Simulation summary

CrB-type yttrium monosilicide (Cmcm, no. 63), -4.5% uniaxial strain along [010] / CHGNet 0.3.0 (machine-learned potential) / total energy per atom referenced to zero strain: 9.615 meV per atom / applied uniaxial stress (σ > 0 for tension): -3.563 GPa